Simulation summary

| crystal | space group | method | lowest optical phonon at the zone centre (negative if imaginary) [cm⁻¹] |
|---|---|---|---|
| rhombohedral MnNiF$_{6}$ | R$\bar{3}$ | DFT (PBEsol) | 127.6 |
| cubic ScRhS | F$\bar{4}$3m | optB88-vdW | 183.3 |